Rh2NiGe in P4/mmm | r2SCAN | volume of the conventional unit cell (4 atoms) 51.77 Å³
ThCu2Si2 in I4/mmm | r2SCAN | cell volume V (Z = 2) 165.3 Å³